Calculated properties

Formula, Symmetry, Functional, Result
HfZrVTe6, R3, PBEsol+DMFT, electronic specific heat coefficient Cel/T 63.090 mJ/(mol K²)
Cs3AuGe4, Pmmn, r2SCAN meta-GGA, isochoric heat capacity CV at T = 50 K 119.2 J/(mol K); isochoric heat capacity CV at T = 100 K 164.0 J/(mol K); isochoric heat capacity CV at T = 200 K 188.0 J/(mol K); isochoric heat capacity CV at T = 298 K 194.4 J/(mol K); isochoric heat capacity CV at T = 600 K 198.4 J/(mol K); isochoric heat capacity CV at T = 1000 K 199.2 J/(mol K)